| crystal | space group | theory | unit cell volume (6 atoms) [Å³] |
|---|---|---|---|
| ZrAg₅ | #123 | r2SCAN | 108.5 |